Q: What does r²SCAN give for La4YAg [P4/mmm, #123]?
A: The ε2^inter(3 eV) is 8.8 and the ε2^inter(5 eV) is 3.5.